DFT results

With r2SCAN meta-GGA, we obtain for Ag2SiO3 (silver metasilicate) (Aem2) a conventional cell volume of 335.3 Å³, a number of atoms in the cell of 24 and a volume per atom of 13.97 Å³.
Calculations on β-tin with r2SCAN meta-GGA yield a volume of the conventional unit cell (4 atoms) of 110.4 Å³ and a volume per atom of 27.59 Å³.
Calculations on MnCoPt6 (P4/mmm) with MACE-MPA-0 (machine-learned potential) yield a volume of the unit cell of 119.8 Å³ and a number of atoms in the cell of 8.
Calculations on intermetallic MnOs (Pnma) with r2SCAN meta-GGA yield a volume of the unit cell (Z = 4) of 107.7 Å³.
Calculations on GaAlO3 (R-3) with PBE+D3 yield a volume of the unit cell (hexagonal axes, Z = 6) of 280.9 Å³ and a volume per atom of 9.364 Å³.
Calculations on tantalum carbide (Ta8C5) (R-3m) with r2SCAN meta-GGA yield a unit cell volume (hexagonal axes) of 510.6 Å³, a number of formula units Z of 3 and a volume per atom of 13.09 Å³.
Calculations on manganese aluminum boride (MnAlB4) (P6/mmm) with r2SCAN meta-GGA yield a unit cell volume of 50.34 Å³ and a number of formula units Z of 1.
With WC, we obtain for titanium iron telluride (TiFeTe) (F-43m) a cell volume V (12 atoms) of 199.8 Å³ and a volume per atom of 16.65 Å³.
With r²SCAN+rVV10, we obtain for CsHg2InCl4 (P1) a unit cell volume (8 atoms) of 256.0 Å³ and a volume per atom of 32.00 Å³.
With r2SCAN meta-GGA, we obtain for calcium silver silicide (Ca3Ag4Si4) (Immm) a cell volume V (22 atoms) of 458.9 Å³ and a volume per atom of 20.86 Å³.
Calculations on titanium tantalum ruthenium silicide (Ti2TaRu4Si) (P4/mmm) with r2SCAN meta-GGA yield a unit cell volume (Z = 1) of 113.3 Å³.
Calculations on Mn2AuC (R-3m) with DFT (PBEsol) yield a unit cell volume (hexagonal axes, Z = 3) of 139.1 Å³.
With r2SCAN meta-GGA, we obtain for HfTiC2 (R-3m) a volume of the unit cell (hexagonal axes, 12 atoms) of 136.1 Å³.
Calculations on intermetallic Y3Pd4Al2 (C2/m) with r2SCAN meta-GGA yield a unit cell volume (Z = 2) of 366.3 Å³.
With PBE+D3(BJ), we obtain for Mo2SSe3 (P3m1) a cell volume of 114.3 Å³ and a number of formula units Z of 1.
Calculations on sodium indium antimonide (NaInSb2) (P-421m) with r2SCAN meta-GGA yield a cell volume V (8 atoms) of 248.2 Å³ and a volume per atom of 31.03 Å³.
Calculations on Pt6Si3Ge (C2/m) with DFT (PBEsol) yield a unit cell volume of 303.1 Å³ and a number of formula units Z of 2.
Calculations on intermetallic MgMn2Al (Fm-3m) with r2SCAN meta-GGA yield a unit cell volume (Z = 4) of 250.2 Å³ and a volume per atom of 15.64 Å³.
With DFT (PBEsol), we obtain for KLiSi2O5 (Cc) a volume of the conventional unit cell of 483.8 Å³, a number of formula units Z of 4 and a volume per atom of 13.44 Å³.
With r²SCAN+D3(BJ), we obtain for strontium molybdenum cadmium oxide (Sr2MoCdO6) (Fm-3m) a cell volume of 548.4 Å³, a number of formula units Z of 4 and a volume per atom of 13.71 Å³.
With DFT (PBEsol), we obtain for TiV2Ga3 (Cmmm) a cell volume V of 167.9 Å³ and a number of formula units Z of 2.
With rVV10, we obtain for BaSeI (Immm) a unit cell volume of 490.7 Å³, a number of atoms in the cell of 12 and a volume per atom of 40.89 Å³.
Calculations on thorium nickel beryllium silicide (ThNi8BeSi4) (Ima2) with r2SCAN meta-GGA yield a unit cell volume of 673.7 Å³ and a number of atoms in the cell of 56.
Calculations on platinum tin phosphide (PtSn3P2) (P1) with DFT (PBE) yield a cell volume V (12 atoms) of 286.6 Å³ and a volume per atom of 23.88 Å³.